DFT results

1. HgZnSn<sub>2</sub>Sb<sub>4</sub> (#42): r2SCAN total energy with respect to the I-4-ordered phase 5.128 meV atom⁻¹